SnBaSi3O9 [P-6c2, #188], substitutional P impurity at the Si site, growth conditions giving the lowest defect formation energy; r2SCAN with HSE06 band edges; E_form (E_F at midgap) 0.11 eV
hawleyite (CdS), S vacancy, growth conditions giving the lowest defect formation energy; r2SCAN with HSE06 band edges; E_form (E_F at midgap) 0.90 eV
ordered Ga0.875Al0.125P [F-43m, #216], P vacancy, Wyckoff position 16e (0.88, 0.88, 0.88), at the chemical potential limit most favorable to the defect; r2SCAN with HSE06 band edges (remark: further charges may be stable); E_form (E_F at midgap) 2.75 eV
2H delafossite CoAgO2, O vacancy, growth conditions giving the lowest defect formation energy; r2SCAN with HSE06 band edges (remark: further charges may be stable); E_form (E_F at midgap) 2.43 eV
CdBe2Se3 [Fdd2], interstitial H, in the growth that favours it most; r2SCAN with HSE06 band edges; E_form (E_F at midgap) 2.15 eV
ordered Ga0.5Al0.5P [P-4m2, #115], P-on-Al antisite defect, growth conditions giving the lowest defect formation energy; r2SCAN with HSE06 band edges; E_form (E_F at midgap) 1.69 eV
Pb3Li14Rb2O14 [Immm, #71], Li-on-Rb antisite defect, growth conditions giving the lowest defect formation energy; r2SCAN with HSE06 band edges; E_form (E_F at midgap) 0.72 eV
Zn4KP3 [R-3m, #166], P self-interstitial, growth conditions giving the lowest defect formation energy; r2SCAN with HSE06 band edges (remark: further charges may be stable); E_form (E_F at midgap) 0.74 eV
Zr6SrO2F22 [P6_3mc, #186], Zr-on-Sr antisite defect, growth conditions giving the lowest defect formation energy; r2SCAN with HSE06 band edges (remark: further charges may be stable; The perfect crystal gains by a distortion that a defect or a carrier set off in another calculation, so it is probably unstable at 0 K, and these numbers are for the undistorted form); E_form (E_F at midgap) -2.74 eV
9R perovskite BaSiO3, substitutional As impurity at the Si site, 3b site (0, 0, 0.5), under growth conditions most favorable to the defect; r2SCAN with HSE06 band edges (remark: further charges may be stable); E_form (E_F at midgap) 0.99 eV
PdGeO4 [C2/m, #12], Ge vacancy, host decomposition products as atomic reservoirs; r2SCAN+rVV10 with HSE06 band edges; E_form (E_F at midgap) 4.54 eV
cubic InAs [F-43m, #216], substitutional Hf impurity at the In site, growth conditions giving the lowest defect formation energy; r2SCAN+rVV10 with HSE06 band edges (remark: further charges may be stable); E_form (E_F at midgap) 1.16 eV
LaBi3Se6 [P21/m], Bi on La's site, in the growth that favours it most; r2SCAN+rVV10 with HSE06 band edges (remark: further charges may be stable); E_form (E_F at midgap) 0.17 eV
olivine-type Al2MgS4, Al-on-Mg antisite defect, growth conditions giving the lowest defect formation energy; r2SCAN with HSE06 band edges (remark: further charges may be stable); E_form (E_F at midgap) -0.24 eV
WSrBa2O6 [R-3, #148], Sr-on-Ba antisite defect, growth conditions giving the lowest defect formation energy; r2SCAN with HSE06 band edges; E_form (E_F at midgap) 0.11 eV
SnHfS3 [Pnma, #62], substitutional F impurity at the S site, growth environment most conducive to this defect, lattice site 4c (0.17, 0.25, 0.49); r2SCAN+rVV10 with HSE06 band edges; E_form (E_F at midgap) 0.66 eV
Th2O9P2 [Cmce, #64], substitutional Zr impurity at the Th site, growth conditions giving the lowest defect formation energy; r2SCAN with HSE06 band edges; E_form (E_F at midgap) 0.65 eV
B-type Sc2O3 [C2/m, #12], substitutional N impurity at the O site, 2a site at x = 0, y = 0, z = 0, growth conditions giving the lowest defect formation energy; r2SCAN with HSE06 band edges (remark: further charges may be stable); E_form (E_F at midgap) 1.26 eV
CaGeB2O6 [R-3, #148], substitutional F impurity at the O site, growth conditions giving the lowest defect formation energy; r2SCAN with HSE06 band edges; E_form (E_F at midgap) 1.28 eV
AlSrF5 [P2_1/c, #14], F vacancy, Wyckoff position 4e (0.22, 0.61, 0.85), at the chemical potential limit most favorable to the defect; r2SCAN with HSE06 band edges; E_form (E_F at midgap) -0.94 eV
zinc-blende Ge0.5Si0.5 [F-43m, #216], substitutional Er impurity at the Si site, growth conditions giving the lowest defect formation energy; r2SCAN with HSE06 band edges; E_form (E_F at midgap) 3.59 eV
4H-SnS2, substitutional Eu impurity at the Sn site, growth conditions giving the lowest defect formation energy; r2SCAN+rVV10 with HSE06 band edges; E_form (E_F at midgap) 2.15 eV
Fr3Lu(PO4)2 [P-3m1], interstitial O, in the growth that favours it most; r2SCAN with HSE06 band edges; E_form (E_F at midgap) 2.62 eV
CaB4S7 [Pmn2_1, #31], substitutional Fe impurity at the Ca site, growth conditions giving the lowest defect formation energy; r2SCAN with HSE06 band edges; E_form (E_F at midgap) 1.12 eV